crystal  symmetry  method  result
tetragonal CoNiP  P4/nmm  vdW-DF2  unit cell volume 73.46 Å³; number of formula units Z 2; volume per atom 12.24 Å³
monoclinic SrGeO2  P21/m  r²SCAN  cell volume 145.7 Å³; number of formula units Z 2; volume per atom 18.21 Å³
WC-type MoN  -  MACE-MPA-0 (machine-learned potential)  volume of the unit cell (Z = 1) 19.84 Å³
ThSb2  P4/nmm  GGA-PBEsol  unit cell volume 171.5 Å³; number of formula units Z 2; volume per atom 28.59 Å³